First-principles data

- Sc3MoN4 in I-43m, temperature: 300: r2SCAN four-phonon contribution to the total scattering rate of heat-carrying phonons at 300 K (BTE, r2SCAN) 2.0 %